Computed values

DFT (r2SCAN) run on tetragonal ScHfTaO6 (P42nm, tetragonal) finished: static dielectric constant κ = 31
DFT (PBEsol) run on Rb2K2Ag2AsP (Pm) (remark: doubtful) finished: static dielectric constant κ = 12
DFT-LDA run on rock-salt KI finished: static dielectric constant κ = 5 [experimental value: static permittivity 5 (298 K, at 94 GHz)]
r2SCAN+D3(BJ) run on orthorhombic KZnAuSe2 (Cmme, orthorhombic) finished: static dielectric constant κ = 12
r2SCAN+rVV10 run on triclinic V7SbO20 (P1, triclinic) finished: static dielectric constant κ = 38
r2SCAN+D4 run on CsCuClBr (Cmcm) finished: static dielectric constant κ = 6
r2SCAN+U and PBEsol+U run on Sr3FeMoO7 (I4mm) finished: static dielectric constant κ = 74
r2SCANh run on Bi8Zr3Ti5O28 (P1) finished: static dielectric constant κ = 53
r2SCAN and HSE06 run on trigonal BaGeRuO6 (P312, trigonal) finished: static dielectric constant κ = 15
DFT (r2SCAN) run on orthorhombic TiGeO4 (Pmn21, orthorhombic) finished: static dielectric constant κ = 53
DFT (PBEsol) run on trigonal GaAlBP3 (P3m1, trigonal) (remark: doubtful) finished: static dielectric constant κ = 11
DFT (r2SCAN) run on cubic RuSe2 finished: static dielectric constant κ = 21